Computed values

tetragonal Cu4Al intermetallic (space group No. 87) / DFT-r2SCAN / conventional cell volume 119.4 Å³ / number of formula units Z 2 / volume per atom 11.94 Å³
tetragonal yttrium palladium scandium oxide YPdScO4 (space group No. 107) / DFT-PBE / conventional cell volume (Z = 2) 173.2 Å³
rhombohedral strontium titanium nitride SrTiN2 (space group No. 166) / DFT-PBEsol / unit cell volume (hexagonal axes) 149.4 Å³ / number of formula units Z 3
tetragonal niobium zinc silicide Nb4ZnSi (space group No. 124) / DFT-r2SCAN / cell volume V 197.9 Å³ / number of atoms in the cell 12
orthorhombic bismuth tantalum oxide BiTaO4 (space group No. 36) / DFT-PBEsol / cell volume V 330.7 Å³ / number of atoms in the cell 24
rhombohedral AgCuAl intermetallic (space group No. 160) / PET-OMAD-S (machine-learned potential) / volume of the unit cell (hexagonal axes, 9 atoms) 130.4 Å³ / volume per atom 14.49 Å³
tetragonal HfZrGa2 intermetallic (space group No. 119) / PET-MAD-S 1.6 (machine-learned potential) / conventional cell volume 301.4 Å³ / number of formula units Z 4
tetragonal zinc lutetium aluminum selenide ZnLuAlSe4 (space group No. 82) / DFT-r2SCAN / cell volume 383.9 Å³ / number of formula units Z 2 / volume per atom 27.42 Å³
tetragonal Rh5Ru intermetallic (space group No. 123) / PET-OMAD-S (machine-learned potential) / unit-cell volume 80.73 Å³ / number of formula units Z 1 / volume per atom 13.46 Å³
Nb2WMo (space group P2/m) / DFT-r2SCAN / unit cell volume (4 atoms) 66.90 Å³
monoclinic Li2BaSrBi2 intermetallic (space group No. 12) / DFT (LDA) / conventional cell volume (12 atoms) 349.5 Å³ / volume per atom 29.13 Å³
orthorhombic vanadium oxide V2O5 (space group No. 65) / MACE-MPA-0 (machine-learned potential) / unit cell volume 167.5 Å³ / number of atoms in the cell 14
InLaAu2Zn2 (space group C2/m) / SevenNet-l3i5 (machine-learned potential) / conventional cell volume 257.9 Å³ / number of formula units Z 2
cubic potassium barium iridium hydride KBaIrH6 (space group No. 216) / DFT-r2SCAN / conventional cell volume 515.2 Å³ / number of atoms in the cell 36 / volume per atom 14.31 Å³
triclinic Ca47Sc2Al17 intermetallic (space group No. 1) / DFT-r2SCAN / unit cell volume (Z = 1) 2132 Å³ / volume per atom 32.30 Å³
Cs2NaAlF6 (space group Fm-3m) / MS0 / cell volume V (40 atoms) 641.9 Å³
hexagonal strontium platinum antimonide SrPtSb (space group No. 187) / r²SCAN+rVV10 / cell volume V 79.62 Å³ / number of formula units Z 1
monoclinic indium hafnium oxide In2Hf2O7 (space group No. 12) / r²SCAN+rVV10 / cell volume (22 atoms) 326.3 Å³
monoclinic yttrium scandium sulfide YScS2 (space group No. 8) / DFT-PBEsol / unit cell volume 151.2 Å³ / number of atoms in the cell 8
trigonal Be1 S2 Se1 Zn2 (space group No. 156) / DFT-r2SCAN / unit-cell volume 113.3 Å³ / number of atoms in the cell 6
tetragonal Ni9InSn2 intermetallic (space group No. 123) / PET-OMat-S (machine-learned potential) / unit-cell volume (Z = 1) 155.2 Å³
orthorhombic In1 La1 O1 Se2 (space group No. 39) / PBEsol+D3(BJ) / conventional cell volume 438.6 Å³ / number of atoms in the cell 20
β′-MoO3 (space group P21/c) / DFT-PBEsol / unit cell volume 434.7 Å³ / number of formula units Z 8 / volume per atom 13.59 Å³
monoclinic yttrium scandium oxide Y3Sc5O4 (space group No. 5) / DFT-HSE06 / cell volume V 414.9 Å³ / number of formula units Z 2 / volume per atom 17.29 Å³
cubic lanthanum nickel phosphide LaNi8P24 (space group No. 200) / DFT-r2SCAN / cell volume (33 atoms) 485.4 Å³
tetragonal sodium aluminum telluride NaAlTe2 (space group No. 140) / DFT-r2SCAN / volume of the conventional unit cell 470.9 Å³ / number of atoms in the cell 16
rhombohedral Li3Mg4Ga intermetallic (space group No. 166) / r²SCAN+rVV10 / volume of the conventional unit cell (hexagonal axes, Z = 3) 452.2 Å³ / volume per atom 18.84 Å³
Hf2InC MAX phase (space group P63/mmc) / MACE-MPA-0 (machine-learned potential) / conventional cell volume (Z = 2) 141.8 Å³ / volume per atom 17.72 Å³
cubic AgBi3 intermetallic (space group No. 221) / MACE-MPA-0 (machine-learned potential) / cell volume V (4 atoms) 115.7 Å³
cubic vanadium bromide VBr2 (space group No. 227) / r²SCAN+U+rVV10 / unit-cell volume (48 atoms) 1226 Å³
orthorhombic Cl5 O2 Y2 (space group No. 65) / DFT-PBEsol / unit cell volume (18 atoms) 454.7 Å³ / volume per atom 25.26 Å³
hexagonal TiB2 / DFT-PBEsol / conventional cell volume 25.11 Å³ / number of formula units Z 1 / volume per atom 8.371 Å³